According to r2SCAN+rVV10, monoclinic Pb2In3Cu3Pt2Hf5 [Cm, #8] has a volume of the conventional unit cell of 612.9 Å³ and a number of formula units Z of 2.
According to r²SCAN, tetragonal AgZr4 [I4/m, #87] has a volume of the conventional unit cell of 217.6 Å³, a number of formula units Z of 2 and a volume per atom of 21.76 Å³.
At the r²SCAN level, AlGe3MoN5 [P-3m1] shows a volume of the conventional unit cell (20 atoms) of 256.4 Å³.
At the GGA-PBEsol level, rhombohedral CrAgSSe [R3m, #160] shows a volume of the conventional unit cell (hexagonal axes) of 226.2 Å³, a number of atoms in the cell of 12 and a volume per atom of 18.85 Å³.
According to GGA-PBE, trigonal Mn2NiCl6 [P-31m, #162] has a volume of the conventional unit cell (Z = 1) of 232.4 Å³.
According to PET-OMAD-S (machine-learned potential), hexagonal AlPd2Hf [P6_3/mmc, #194] has a volume of the conventional unit cell of 132.3 Å³ and a number of atoms in the cell of 8.
According to PET-MAD-S 1.6 (machine-learned potential), KAgGeS3 [P21] has a volume of the conventional unit cell (Z = 2) of 305.5 Å³ and a volume per atom of 25.46 Å³.
At the SCAN level, Pd2NiGa [P4/mmm] shows a volume of the conventional unit cell (Z = 1) of 53.46 Å³ and a volume per atom of 13.37 Å³.
According to GGA-PBEsol, orthorhombic CuAgAu2 [Immm, #71] has a volume of the conventional unit cell (Z = 2) of 124.5 Å³.
At the PET-OMat-S (machine-learned potential) level, tetragonal Al2AgNi3 [P4/mmm, #123] shows a volume of the conventional unit cell (Z = 1) of 76.36 Å³.
At the HSE level, monoclinic Ag2Au2Ca2SiGe3 [C2, #5] shows a volume of the conventional unit cell of 402.0 Å³ and a number of formula units Z of 2.
According to HSE, tetragonal Ir2FeNb [P4/mmm, #123] (remark: doubtful) has a volume of the conventional unit cell of 58.24 Å³ and a number of atoms in the cell of 4.
According to PBE+U, orthorhombic GaFeTl2F7 [Imma, #74] has a volume of the conventional unit cell (Z = 4) of 726.0 Å³.
According to GGA-PBEsol, trigonal Cd2CaP2 [P-3m1, #164] has a volume of the conventional unit cell (5 atoms) of 108.5 Å³.
At the r²SCAN level, monoclinic SnNb2O6 [C2/m, #12] shows a volume of the conventional unit cell of 259.7 Å³ and a number of atoms in the cell of 18.
At the r²SCAN level, NaCa3Nb4O12 [Pmmn] shows a volume of the conventional unit cell of 489.2 Å³ and a number of atoms in the cell of 40.
According to r2SCAN+rVV10, orthorhombic Tc2AcNaO6 [Pmn2_1, #31] has a volume of the conventional unit cell (20 atoms) of 243.4 Å³.
At the r2SCAN+D3(BJ) level, tetragonal Nb3Se2 [I4/mmm, #139] shows a volume of the conventional unit cell (Z = 2) of 191.9 Å³.
At the GGA-PBE level, hexagonal Co19Nd5B6 [P6/mmm, #191] shows a volume of the conventional unit cell (30 atoms) of 375.0 Å³ and a volume per atom of 12.50 Å³.
According to HSE, tetragonal InEr2H2 [I4/mmm, #139] has a volume of the conventional unit cell of 167.5 Å³ and a number of atoms in the cell of 10.
At the HSEsol level, trigonal SnLi2Se2 [P-3m1, #164] shows a volume of the conventional unit cell of 107.6 Å³ and a number of formula units Z of 1.
At the r²SCAN level, tetragonal Pd5MgYSi2 [P4/mmm, #123] shows a volume of the conventional unit cell (9 atoms) of 149.4 Å³.
At the MACE-MPA-0 (machine-learned potential) level, FeCo4In5 [P4/mmm] shows a volume of the conventional unit cell (10 atoms) of 155.2 Å³.
According to r²SCAN, monoclinic NbTaZr4N6 [Pm, #6] has a volume of the conventional unit cell of 138.5 Å³ and a number of formula units Z of 1.
At the SevenNet-0 (machine-learned potential) level, TiCoGe [P31m] shows a volume of the conventional unit cell of 124.1 Å³, a number of formula units Z of 3 and a volume per atom of 13.79 Å³.
According to r2SCAN+rVV10, RaIrCl6 [C2/c] has a volume of the conventional unit cell (Z = 4) of 884.8 Å³.
At the SevenNet-l3i5 (machine-learned potential) level, L12 Au3Ag shows a volume of the conventional unit cell (Z = 1) of 72.37 Å³.
At the r²SCAN level, NiCd3O4 [Pmmm] shows a volume of the conventional unit cell (8 atoms) of 96.65 Å³.
According to r²SCAN, Sc7NbB16 [P6/mmm] has a volume of the conventional unit cell of 237.1 Å³ and a number of formula units Z of 1.
At the EAM (force field) level, rhombohedral Al10CuTa [R-3, #148] shows a volume of the conventional unit cell (hexagonal axes) of 591.6 Å³, a number of atoms in the cell of 36 and a volume per atom of 16.43 Å³.
At the r²SCAN level, monoclinic Zn2CaCs2S4 [C2/m, #12] shows a volume of the conventional unit cell (18 atoms) of 480.7 Å³.
At the r2SCAN0 level, half-Heusler RhScTe shows a volume of the conventional unit cell (Z = 4) of 243.1 Å³.